DFT results

Q: What does r2SCAN give for Cd₃RhO₆ (cadmium rhodium oxide) [Ia3̄]?
A: The unit-cell volume is 1043 Å³ and the number of formula units Z is 8.

Task: estimate the SevenNet-0 (machine-learned potential) result for MgCd3 [Pm-3m].
Answer: unit cell volume (4 atoms) 88.36 Å³ and volume per atom 22.09 Å³

Task: estimate the HSE06 result for MgNi₇Co₂O₁₄B₂ [P2/m].
Answer: volume of the conventional unit cell (Z = 1) 241.3 Å³ and volume per atom 9.280 Å³

Task: estimate the AM05 result for the Hf-Mo compound Hf₇Mo [P4/mmm].
Answer: conventional cell volume 166.0 Å³ and number of formula units Z 1

Q: What does optB88-vdW give for SnGeSSe [Pmc2₁]?
A: The unit-cell volume is 209.6 Å³, the number of formula units Z is 2 and the volume per atom is 26.20 Å³.

Task: estimate the r2SCAN result for Ta₃NbC₄ (tantalum niobium carbide) [P4/mmm].
Answer: volume of the unit cell 89.12 Å³, number of formula units Z 1 and volume per atom 11.14 Å³

Q: What does GFN1-xTB (tight binding) give for Al₆NP₂As₃ [P3m1]?
A: The unit-cell volume (12 atoms) is 240.0 Å³ and the volume per atom is 20.00 Å³.

Task: estimate the N12 result for AgRbK2OI2 [I4mm].
Answer: cell volume 497.6 Å³ and number of formula units Z 2

Task: estimate the PBE result for manganese (Mn) [Im3̄m].
Answer: cell volume V (2 atoms) 22.00 Å³

Task: estimate the rev-vdW-DF2 result for phosphorus trifluoride (PF₃) [P6₃].
Answer: unit cell volume (Z = 2) 145.2 Å³

Task: estimate the WC result for NiCuMg [P3m1].
Answer: volume of the unit cell (6 atoms) 77.67 Å³

Task: estimate the r2SCAN+rVV10 result for Cs3Zn2F7 [I4/mmm].
Answer: cell volume 403.4 Å³ and number of formula units Z 2

Q: What does SCAN+rVV10 give for dinickel germanide (Ni₂Ge) [P6̄2m]?
A: The unit cell volume is 103.7 Å³ and the number of formula units Z is 3.

Q: What does r2SCAN+rVV10 give for EuPO₃F [P2₁/m]?
A: The unit cell volume (12 atoms) is 153.8 Å³ and the volume per atom is 12.82 Å³.

Task: estimate the r2SCAN+rVV10 result for Th₃Se₃H₃IBr₂ [Cm].
Answer: volume of the conventional unit cell (24 atoms) 600.1 Å³

Task: estimate the MEAM (force field) result for the Mn-Fe compound Mn₃Fe₅ [Pmm2].
Answer: cell volume (Z = 1) 95.89 Å³

Q: What does r2SCAN give for CoNa₅O₄F₂ [C2/c]?
A: The cell volume is 1245 Å³ and the number of atoms in the cell is 96.

Task: estimate the MACE-MPA-0 (machine-learned potential) result for the Ti-Ta-Ru-Co compound TiTaRuCo₃ [R3m].
Answer: unit-cell volume (hexagonal axes, 18 atoms) 240.4 Å³ and volume per atom 13.36 Å³

Task: estimate the HSE06 result for SnPbGe₁₀ (tin lead germanide) [Cm].
Answer: cell volume V 607.7 Å³ and number of atoms in the cell 24

Task: estimate the r2SCAN+U result for Rh₃GaFeCu₃O₉ [P3m1].
Answer: conventional cell volume 194.3 Å³ and number of formula units Z 1

Q: What does r2SCAN give for BaNi₂Sb₂ (barium nickel antimonide) [P4/nmm]?
A: The unit cell volume is 219.6 Å³, the number of atoms in the cell is 10 and the volume per atom is 21.96 Å³.

Task: estimate the optB88-vdW result for HfPt2Au [P4/mmm].
Answer: unit-cell volume (4 atoms) 68.70 Å³

Task: estimate the HSE03 result for the Sc-Ag-Zn compound Sc₃AgZn₈ [P3m1].
Answer: volume of the unit cell (12 atoms) 200.7 Å³

Q: What does PBE give for AgAlTe2 [I-42d]?
A: The volume of the conventional unit cell is 503.2 Å³ and the number of formula units Z is 4.

Q: What does r2SCAN give for Li₄TiIrO₆ (lithium titanium iridium oxide) [C2]?
A: The unit cell volume (24 atoms) is 212.4 Å³.

Task: estimate the r2SCAN result for CaZn2 [I41/amd].
Answer: unit cell volume (Z = 4) 265.7 Å³ and volume per atom 22.14 Å³

Q: What does SevenNet-l3i5 (machine-learned potential) give for MgY₃O (magnesium yttrium oxide) [Pmmm]?
A: The conventional cell volume (Z = 1) is 113.2 Å³ and the volume per atom is 22.63 Å³.

Q: What does PBE+D3(BJ) give for ZrSSe [P3m1]?
A: The unit cell volume (Z = 1) is 69.28 Å³ and the volume per atom is 23.09 Å³.

Task: estimate the PBEsol result for Na2Mg2CSe [Pmm2].
Answer: unit cell volume (6 atoms) 130.3 Å³ and volume per atom 21.72 Å³

Q: What does PET-OMAD-S (machine-learned potential) give for wurtzite indium arsenide [P6₃mc]?
A: The conventional cell volume (4 atoms) is 113.1 Å³.

Task: estimate the r2SCAN result for ZnTa2O6 [P42/mnm].
Answer: unit cell volume 206.5 Å³ and number of formula units Z 2

Q: What does r2SCAN give for BaYSi₄ (barium yttrium silicide) [P6/mmm]?
A: The volume of the unit cell is 264.0 Å³, the number of atoms in the cell is 12 and the volume per atom is 22.00 Å³.